{"compound": "trigonal Ba3PaZr2O9", "space_group": "P-3m1", "method": "r2SCAN", "electrons per atom (filled shells, Ba 5p)": 5.9, "band centre from the Fermi level (filled shells, Ba 5p) [eV]": -15.09, "electrons per atom (filled shells, Pa 6d)": 1.5, "band centre from the Fermi level (filled shells, Pa 6d) [eV]": -6.53, "electrons per atom (filled shells, Pa 5f)": 1.8, "band centre from the Fermi level (filled shells, Pa 5f) [eV]": -2.88}
{"compound": "NaCl-type lanthanum monotelluride", "method": "r2SCAN+rVV10", "electrons per atom (filled shells, La 5d)": 2.2, "electrons per atom (filled shells, La 4f)": 0.2, "band centre from the Fermi level (filled shells, La 4f) [eV]": -1.90, "electrons per atom (filled shells, Te 5s)": 1.6, "band centre from the Fermi level (filled shells, Te 5s) [eV]": -12.26, "electrons per atom (filled shells, Te 5p)": 4.4}
{"compound": "orthorhombic Sc3ZnN", "space_group": "Cmcm", "method": "r2SCAN", "electrons per atom (filled shells, Sc 3d)": 1.8, "band centre from the Fermi level (filled shells, Sc 3d) [eV]": -1.76, "electrons per atom (filled shells, Zn 3d)": 9.9, "band centre from the Fermi level (filled shells, Zn 3d) [eV]": -7.04, "electrons per atom (filled shells, N 2p)": 4.3, "band centre from the Fermi level (filled shells, N 2p) [eV]": -4.04}
{"compound": "monoclinic Ba4PtI3", "space_group": "P2/c", "method": "r2SCAN+rVV10", "electrons per atom (filled shells, Ba 5p)": 6.0, "band centre from the Fermi level (filled shells, Ba 5p) [eV]": -14.72, "electrons per atom (filled shells, Pt 5d)": 9.4, "band centre from the Fermi level (filled shells, Pt 5d) [eV]": -3.01, "electrons per atom (filled shells, I 5p)": 5.7, "band centre from the Fermi level (filled shells, I 5p) [eV]": -5.38}
{"compound": "HfZr3Al8", "space_group": "P3m1", "method": "r2SCAN", "electrons per atom (filled shells, Hf 5d)": 3.2, "band centre from the Fermi level (filled shells, Hf 5d) [eV]": -1.87, "electrons per atom (filled shells, Zr 4d)": 3.2, "band centre from the Fermi level (filled shells, Zr 4d) [eV]": -1.74, "electrons per atom (filled shells, Al 3p)": 2.3, "band centre from the Fermi level (filled shells, Al 3p) [eV]": -3.76}
{"compound": "monoclinic Cu3Ti2Ta2O12", "space_group": "C2/m", "method": "r2SCAN+U", "electrons per atom (filled shells, Cu 3d)": 9.2, "band centre from the valence band top (filled shells, Cu 3d) [eV]": -3.40, "electrons per atom (filled shells, Ti 3d)": 1.8, "band centre from the valence band top (filled shells, Ti 3d) [eV]": -3.35, "electrons per atom (filled shells, Ta 5d)": 2.3, "band centre from the valence band top (filled shells, Ta 5d) [eV]": -4.33}
{"compound": "orthorhombic Cs2HgSn3S8", "space_group": "P2_12_12_1", "method": "r2SCAN+rVV10", "electrons per atom (filled shells, Cs 5p)": 6.0, "band centre from the valence band top (filled shells, Cs 5p) [eV]": -7.45, "electrons per atom (filled shells, Hg 5d)": 9.9, "band centre from the valence band top (filled shells, Hg 5d) [eV]": -5.75, "electrons per atom (filled shells, Sn 5s)": 1.2, "band centre from the valence band top (filled shells, Sn 5s) [eV]": -7.99}
{"compound": "monoclinic NiAsTe4", "space_group": "P2/m", "method": "r2SCAN+rVV10", "electrons per atom (filled shells, Te 5s)": 1.9, "band centre from the Fermi level (filled shells, Te 5s) [eV]": -11.33, "electrons per atom (filled shells, Te 5p)": 4.1, "band centre from the Fermi level (filled shells, Te 5p) [eV]": -3.04}